Computed values

[r²SCAN] CaZnO2 in Pnma: average second-order on-site IFC of Ca atoms = 138 N/m, average second-order on-site IFC of Zn atoms = 167 N/m, average second-order on-site IFC of O atoms = 154 N/m
[r²SCAN] BaB4O7 (barium tetraborate) in Pmn2_1: average second-order on-site IFC of Ba atoms = 138 N/m, average second-order on-site IFC of B atoms = 485 N/m, average second-order on-site IFC of O atoms = 403 N/m
[r²SCAN] MgZn3F8 in Cm: average second-order on-site IFC of Mg atoms = 193 N/m, average second-order on-site IFC of Zn atoms = 186 N/m, average second-order on-site IFC of F atoms = 117 N/m
[r2SCAN+rVV10] BaAsF in Cmcm: average second-order on-site IFC of Ba atoms = 90 N/m, average second-order on-site IFC of As atoms = 81 N/m, average second-order on-site IFC of F atoms = 58 N/m
[r²SCAN] NdZnSbO in P4/nmm: average second-order on-site IFC of Nd atoms = 164 N/m, average second-order on-site IFC of Zn atoms = 65 N/m, average second-order on-site IFC of Sb atoms = 105 N/m, average second-order on-site IFC of O atoms = 141 N/m
[r²SCAN] CaAg2S2 in P-3m1: average second-order on-site IFC of Ag atoms = 40 N/m, average second-order on-site IFC of Ca atoms = 72 N/m, average second-order on-site IFC of S atoms = 90 N/m
[r²SCAN] SrAl2C2 in P-3m1: average second-order on-site IFC of Sr atoms = 115 N/m, average second-order on-site IFC of Al atoms = 232 N/m, average second-order on-site IFC of C atoms = 197 N/m
[r2SCAN+rVV10] CsHg5Cl11 in C2/m: average second-order on-site IFC of Cs atoms = 34 N/m, average second-order on-site IFC of Hg atoms = 137 N/m, average second-order on-site IFC of Cl atoms = 74 N/m
[r²SCAN] Y2(CO3)3 (yttrium carbonate) in I2_13: average second-order on-site IFC of Y atoms = 211 N/m, average second-order on-site IFC of C atoms = 952 N/m, average second-order on-site IFC of O atoms = 422 N/m
[r²SCAN] RhSbO4 in I4_1md: average second-order on-site IFC of Rh atoms = 516 N/m, average second-order on-site IFC of Sb atoms = 525 N/m, average second-order on-site IFC of O atoms = 266 N/m
[r2SCAN+U] weberite-type Ag2NiCrF7: average second-order on-site IFC of Ag atoms = 57 N/m, average second-order on-site IFC of Ni atoms = 229 N/m, average second-order on-site IFC of Cr atoms = 449 N/m, average second-order on-site IFC of F atoms = 121 N/m
[r²SCAN] SrGeRuO5 in C2/c: average second-order on-site IFC of Sr atoms = 121 N/m, average second-order on-site IFC of Ge atoms = 547 N/m, average second-order on-site IFC of Ru atoms = 498 N/m, average second-order on-site IFC of O atoms = 237 N/m
[r²SCAN] orthorhombic silver(I) thiocyanate: average second-order on-site IFC of Ag atoms = 45 N/m, average second-order on-site IFC of C atoms = 760 N/m, average second-order on-site IFC of N atoms = 615 N/m, average second-order on-site IFC of S atoms = 219 N/m
[r2SCAN+rVV10] C5H5BF4KNO in Pbcm: average second-order on-site IFC of F atoms = 212 N/m
[r²SCAN] Gd3SbO7 in Cmcm: average second-order on-site IFC of Gd atoms = 208 N/m, average second-order on-site IFC of Sb atoms = 589 N/m, average second-order on-site IFC of O atoms = 191 N/m
[r²SCAN] AgGeF6 in P-1: average second-order on-site IFC of Ag atoms = 195 N/m, average second-order on-site IFC of Ge atoms = 558 N/m, average second-order on-site IFC of F atoms = 153 N/m
[r2SCAN+U] ZnCoTeO6 in P-31c: average second-order on-site IFC of Zn atoms = 90 N/m, average second-order on-site IFC of Co atoms = 510 N/m, average second-order on-site IFC of Te atoms = 665 N/m, average second-order on-site IFC of O atoms = 244 N/m
[r2SCAN+rVV10] BaZnTiSe4 in P4/nbm: average second-order on-site IFC of Ba atoms = 59 N/m, average second-order on-site IFC of Zn atoms = 98 N/m, average second-order on-site IFC of Ti atoms = 262 N/m, average second-order on-site IFC of Se atoms = 114 N/m
[r2SCAN+U] Cs4Ni3F10 in Cmce: average second-order on-site IFC of Cs atoms = 41 N/m, average second-order on-site IFC of Ni atoms = 231 N/m, average second-order on-site IFC of F atoms = 88 N/m
[r²SCAN] Y2VO4(AsO4) in I-4m2: average second-order on-site IFC of Y atoms = 218 N/m, average second-order on-site IFC of V atoms = 826 N/m, average second-order on-site IFC of As atoms = 799 N/m, average second-order on-site IFC of O atoms = 257 N/m
[r2SCAN+rVV10] BiSe2 (bismuth diselenide) in C2/m: average second-order on-site IFC of Bi atoms = 88 N/m, average second-order on-site IFC of Se atoms = 94 N/m
[r²SCAN] Hf(P2S6)2 in I4_1/a: average second-order on-site IFC of Hf atoms = 173 N/m, average second-order on-site IFC of P atoms = 368 N/m, average second-order on-site IFC of S atoms = 165 N/m